Calculated properties

When rhombohedral TlLuS$_{2}$ (No. 160) is calculated with r2SCAN+rVV10, the D$_{calc}$ is 7.47 g/cc, the energy above the lowest-energy combination of other phases is 17 meV/atom and the cohesive energy of the solid is 4.95 eV per atom.
We ran DFT-r2SCAN on orthorhombic Li$_{3}$YF$_{6}$ (No. 31) and found that its D$_{calc}$ is 3.42 g/cc, its energy above the lowest-energy combination of other phases is 64 meV/atom and its cohesive energy of the solid is 5.05 eV per atom.
We ran r2SCAN+U on monoclinic BaFe$_{2}$Ti$_{2}$O$_{8}$ (No. 12) and found that its D$_{calc}$ is 5.13 g/cc.
When hexagonal Sc$_{6}$FeSb$_{2}$ (No. 189) is calculated with DFT-r2SCAN, the D$_{calc}$ is 4.73 g/cc, the cohesive energy of the solid is 4.38 eV per atom and the DOS at the Fermi level is 0.651 per eV per atom.
When hexagonal InTaS$_{2}$ (No. 187) is calculated with r2SCAN+rVV10, the D$_{calc}$ is 7.28 g/cc, the energy above the lowest-energy combination of other phases is -41 meV/atom and the DOS at the Fermi level is 0.33 per eV per atom.
When tetragonal Zr$_{3}$Cu$_{2}$ (No. 139) is calculated with DFT (LDA), the D$_{calc}$ is 7.67 g/cc and the DOS at the Fermi level is 0.95 per eV per atom.
We ran DFT-r2SCAN on cubic IrPtAl$_{2}$ (No. 225) and found that its D$_{calc}$ is 13.13 g/cc, its cohesive energy of the solid is 5.93 eV per atom and its DOS at the Fermi level is 0.591 per eV per atom.
Measurements on La2C3 (I-43d) find a density of 6.079 g/cm³ (X-ray density). When monoclinic La$_{2}$C$_{3}$ (No. 12) is calculated with r2SCAN+rVV10, the D$_{calc}$ is 6.24 g/cc, the energy above the lowest-energy combination of other phases is 25 meV/atom, the cohesive energy of the solid is 6.62 eV per atom and the DOS at the Fermi level is 0.33 per eV per atom.
When tetragonal TiVH$_{3}$ (No. 129) is calculated with DFT-r2SCAN, the D$_{calc}$ is 4.59 g/cc, the energy above the lowest-energy combination of other phases is 14 meV/atom, the cohesive energy of the solid is 3.68 eV per atom and the DOS at the Fermi level is 0.28 per eV per atom.
When cubic HoAgHgZn (No. 216) is calculated with DFT-r2SCAN, the D$_{calc}$ is 11.20 g/cc and the DOS at the Fermi level is 0.343 per eV per atom.
We ran r2SCAN+rVV10 on K4(SO4)Te (R3m) and found that its D$_{calc}$ is 2.39 g/cc, its energy above the lowest-energy combination of other phases is 63 meV/atom and its cohesive energy of the solid is 3.83 eV per atom.
When monoclinic TaOIBr (No. 12) is calculated with r2SCAN+rVV10, the D$_{calc}$ is 6.67 g/cc, the energy above the lowest-energy combination of other phases is 8 meV/atom and the cohesive energy of the solid is 5.16 eV per atom.